Calculated properties

Crystal  Symmetry  System  Functional  Result
VOF3  P21/c  -  GW (G0W0@r2SCAN)  computed band gap 7.08 eV
tetragonal perovskite SnTiO3  -  -  r2SCAN  highest phonon frequency 931 cm-1; highest longitudinal phonon frequency at gamma 917 cm-1; mean phonon frequency 316 cm-1; Debye temperature of the mean phonon frequency 606 K; widest phonon gap 78 cm-1; zero point energy 58.8 meV/atom
Au2AgZn  P4/mmm  at 9 GPa  MS-B86bl  density of states within about 0.2 eV of the Fermi level 0.277 states/eV per atom; mean Fermi velocity 10.03 10⁵ m/s
ZnHg3Se2Te2  Amm2, no. 38  -  r2SCAN  lowest optical phonon at the zone centre (negative if imaginary) 12.90 cm⁻¹